Simulation summary

a PdGa15Ge4Sb8Te4(10-1) slab (Cm) was studied in r2SCAN+rVV10, where its surface formation energy equals 0.70 J m⁻².
HfInN2 (P4/mmm) was studied in r2SCAN, where its incompressibility equals 208 GPa.
HgBe4S5 (I-4m2) was studied in GAM, where its average ε_∞ equals 5.656, its n_avg (long-wavelength limit, mean over directions) equals 2.378 and its double refraction (n_e − n_o) equals 0.062.
AgCuZnGeTe4 (I-4) (+2% biaxial strain in the (001) plane) was studied in r2SCAN, where its average volume per atom equals 29.3 Å3/atom.
Ca2CuTaO6 (P21/m) was studied in r2SCAN, where its interband transition threshold equals 0.40 eV, its fraction of incident sunlight absorbed by an opaque specimen equals 76 %, its daylight transmittance of a 10 nm film equals 69 %, its hyperbolic bandwidth equals 0.00 eV and its average interband ε₂ between 800 and 2500 nm equals 6.2.
Within r2SCAN+rVV10, F-43m ZnSe(111)A on P-6m2 InSe(0001) is found to have a work of separation per unit area of 0.36 J m⁻², a shortest interatomic distance across the interface of 2.93 angstrom and a potential step due to the interface dipole of 0.49 eV.
Within r2SCAN+rVV10, amorphous Ge13Se51Te36 (remark: a learned potential made the glass; this method failed its lab check; its conductivities tend to be low) is found to have a 100 K thermal conductivity by the Allen-Feldman (AF) method of 0.117 W/(m K), a 150 K thermal conductivity by the Allen-Feldman (AF) method of 0.121 W/(m K), a 200 K thermal conductivity by the Allen-Feldman (AF) method of 0.122 W/(m K), a 250 K thermal conductivity by the Allen-Feldman (AF) method of 0.123 W/(m K), a 400 K thermal conductivity by the Allen-Feldman (AF) method of 0.124 W/(m K) and a 500 K thermal conductivity by the Allen-Feldman (AF) method of 0.124 W/(m K).
Within HSE06, CaCuF4 (I41/a) is found to have a maximum absolute local magnetic moment on Cu (atomic-sphere integration) of 0.82 Bohr magnetons.
Within r2SCAN with spin–orbit coupling, conduction electrons in TiP2O6F2 (P-3m1) is found to have a S (300 K, doping 1e+18 cm⁻³) of -613 uV/K, a S (300 K, doping 1e+19 cm⁻³) of -416 uV/K, a S (300 K, doping 1e+20 cm⁻³) of -222 uV/K and a S (300 K, doping 1e+21 cm⁻³) of -68 uV/K.
Holes in the valence band of SrWN3 (P1) was studied in HSE06 with spin–orbit coupling, where its S (600 K, doping 1e+18 cm⁻³) equals 743 uV/K, its S (600 K, doping 1e+19 cm⁻³) equals 545 uV/K, its S (600 K, doping 1e+20 cm⁻³) equals 347 uV/K and its S (600 K, doping 1e+21 cm⁻³) equals 152 uV/K.
C4H20Cl6Ir2O6 (P-1) (+1.6% biaxial strain in the (001) plane, other dimensions held) was studied in r2SCAN+D3(BJ)-ATM, where its energy relative to the unstrained structure equals 0.549 meV/atom and its ⟨σ_∥⟩ (tension positive) equals 0.472 GPa.
RbAuTe (P63/mmc) was studied in r2SCAN+rVV10, where its average Bader charge of Rb equals 0.79 e, its average Bader charge of Au equals -0.43 e and its average Bader charge of Te equals -0.36 e.